{"formula": "Ni₂RhZn", "sg": "Cmmm", "xc": "DFT-r2SCAN", "field gradient Vzz (Ni) [×10²¹ V/m²]": -1.82, "field gradient's asymmetry (Ni)": 0.03, "quadrupole coupling size (Ni) [MHz]": 7.15, "highest NQR line (Ni) [MHz]": 3.57, "field gradient Vzz (Rh) [×10²¹ V/m²]": 3.36, "field gradient's asymmetry (Rh)": 0.72}
{"formula": "GdBi₂O₄Cl", "sg": "P4/mmm", "xc": "DFT-r2SCAN", "field gradient Vzz (Gd) [×10²¹ V/m²]": -7.24, "field gradient's asymmetry (Gd)": 0.00, "quadrupole coupling size (Gd) [MHz]": 222, "highest NQR line (Gd) [MHz]": 111, "field gradient Vzz (Bi) [×10²¹ V/m²]": -24.0, "field gradient's asymmetry (Bi)": 0.00}